DFT results

Rh₅Bi₈ [P-1]; r²SCAN+rVV10; volume of the conventional unit cell (13 atoms) 310.6 Å³
Cd₃S₂Te [P-3m1]; MACE-MPA-0 (machine-learned potential); volume of the conventional unit cell (6 atoms) 140.3 Å³
Rb₄BeAs₂ [R-3m]; r²SCAN+rVV10; volume of the conventional unit cell (hexagonal axes) 790.6 Å³; number of formula units Z 3
Rb2Ir3Ge2As [Cmcm]; DFT-r2SCAN; volume of the conventional unit cell (Z = 4) 767.0 Å³; volume per atom 23.97 Å³
ε-Cu₃Sn [Pmmn]; MACE-MPA-0 (machine-learned potential); volume of the conventional unit cell 115.4 Å³; number of atoms in the cell 8
ZnTe [P6₃mc]; DFT-PBE; volume of the conventional unit cell 472.8 Å³; number of atoms in the cell 16
MgZrGa₂ [P4/mmm]; vdW-DF-C09; volume of the conventional unit cell 71.23 Å³; number of atoms in the cell 4
NaCl-type KBr; MACE-MPA-0 (machine-learned potential); volume of the conventional unit cell (8 atoms) 300.0 Å³
Pd₄In₃Sb [Cmmm]; DFT-PBEsol; volume of the conventional unit cell 306.8 Å³; number of atoms in the cell 16; volume per atom 19.18 Å³
TaMoVCrC₂ [P4mm]; MS-PBEl; volume of the conventional unit cell 68.70 Å³; number of formula units Z 1; volume per atom 11.45 Å³
VFe₂Pd₆ [Fmmm]; PET-OMat-S (machine-learned potential); volume of the conventional unit cell (Z = 4) 519.1 Å³
CdSb4 [P21/c]; DFT-PBE; volume of the conventional unit cell 339.5 Å³; number of atoms in the cell 10
ZrCu₂Zn [Fm-3m]; PBEsol+SOC; volume of the conventional unit cell 229.5 Å³; number of formula units Z 4
KZnSb [P6₃/mmc]; DFT-r2SCAN; volume of the conventional unit cell (Z = 2) 187.0 Å³
KTlTe [Pnma]; r²SCAN+rVV10; volume of the conventional unit cell 432.7 Å³; number of atoms in the cell 12; volume per atom 36.06 Å³
NiCuAl [I4mm]; DFT-PBEsol; volume of the conventional unit cell 70.04 Å³; number of atoms in the cell 6
LiLa₃Al₂ [P-3m1]; DFT-r2SCAN; volume of the conventional unit cell 338.3 Å³; number of formula units Z 2
GeBi₃InTe₇ [P3m1]; r²SCAN+rVV10; volume of the conventional unit cell 393.0 Å³; number of formula units Z 1; volume per atom 32.75 Å³
NaLiMn2Cl6 [R3]; DFT-PBEsol; volume of the conventional unit cell (hexagonal axes) 636.0 Å³; number of atoms in the cell 30
GeBi₂Sb₂Te₇ [P-3m1]; DFT (LDA); volume of the conventional unit cell (Z = 1) 372.2 Å³; volume per atom 31.02 Å³
Ba₃₅MgO₃₆ [P3m1]; r²SCAN0; volume of the conventional unit cell (72 atoms) 1456 Å³
Cs₄GeSiS₆ [Cm]; r²SCAN+rVV10; volume of the conventional unit cell 790.1 Å³; number of atoms in the cell 24; volume per atom 32.92 Å³
TlSmSe2 [R-3m]; r²SCAN+rVV10; volume of the conventional unit cell (hexagonal axes, 12 atoms) 356.8 Å³; volume per atom 29.73 Å³
zincite (ZnO); DFT (LDA); volume of the conventional unit cell 46.07 Å³; number of formula units Z 2